Compound & Space group & Case & experiment & Method & Remark & Result \\
\hline
Ta6Au5C4 & P63/mmc & (0001) surface & - & r2SCAN & - & adsorption energy of intact H$_{2}$O (r²SCAN) -0.33 eV \\
Na$_{2}$Ti$_{4}$O$_{9}$ (sodium tetratitanate) & #12 & - & - & r2SCAN+DMFT at 600 K & - & smaller of the magnetic-ion shares of the valence and conduction band edge states in DMFT, taken as 0 when no gap exists or a wide band sets it 0.00 % \\
BaCa2Br6 & P-31m & +2.4% uniaxial strain along [0001], other dimensions held & - & HSE06 & - & calculated band gap 5.87 eV \\
ZnNiTe & #160 & - & - & r2SCAN+rVV10 & - & average Bader volume per Zn atom 12.5 Å3; average Bader volume per Ni atom 12.2 Å3; average Bader volume per Te atom 33.5 Å3 \\
β-silicon nitride & - & absolute temperature 300 K & thermal conductivity = 30 W/(m K) (ceramic, hot-pressed with sintering aids) & r2SCAN & - & κ$_{L}$ 200 W/(m·K); lattice thermal conductivity κ$_{pure}$ of isotopically pure material 210 W/(m·K); κ$_{lat}$ (grain size 100 nm) 65 W/(m·K); thermal diffusivity due to phonons 96 mm²/s; constant-volume volumetric heat capacity ρc_v 2.09 MJ/(m³ K); C$_{v}$-weighted anharmonic phonon linewidth as % of frequency 0.17 \\
interface between ZrOs$_{2}$ and ZnO(000$\bar{1}$) & - & - & - & r2SCAN with HSE06 band edges & this method failed its lab check & φ$_{Bn}$ -0.15 eV; φ$_{Bp}$ 2.65 eV \\
Ni$_{3}$In & #194 & - & - & r2SCAN & - & highest magnetic moment on any atom 0.43 Bohr magnetons; spontaneous magnetization 0.00 T; absolute value of the spin polarization at E$_{F}$ 0.00 %; energy of the lowest non-ferromagnetic order relative to the ferromagnetic state -5 meV per magnetic atom \\
RuAl(110)/Sn-ended orthorhombic perovskite-type CaSnO$_{3}$(010) interface & - & - & - & r2SCAN+rVV10 & the interface didn't stay intact & interfacial distance 1.03 Å \\
Ti2InSb3 & P-4m2 & - & - & HSE06 & - & calculated band gap 0.00 eV \\
Mg3Pd6Al & P21/m & - & - & r2SCAN & - & ΔH$_{f}$ -0.69 eV atom⁻¹ \\
C$_{12}$H$_{8}$Cl$_{5}$NO & #2 & - & - & r2SCAN+rVV10 & - & E$_{hull}$ 266 meV per atom; cohesive energy E$_{c}$ 4.80 eV atom⁻¹; calculated density 1.81 g/cm3 \\
Sc$_{2}$GeS(10$\bar{1}$1) surface & #166 & top layer half a layer of S, then Sc & - & r2SCAN & - & surface relaxation Δz of the outer S atoms (relative to the slab center, outward positive) -0.08 Å \\